Calculated properties

tetragonal Ir4Rh3 (I4/mmm, #139) by r2SCAN => intraband plasma frequency 8.47 eV, RMS Fermi velocity 6.46 ×10⁵ m/s, ρλ 4.69 ×10⁻¹⁶ Ω m², minimum plasma energy ħω_p 7.31 eV, max. plasma freq. 8.99 eV, product of resistivity and electron mean free path along the most favourable axis 4.09 ×10⁻¹⁶ Ω m²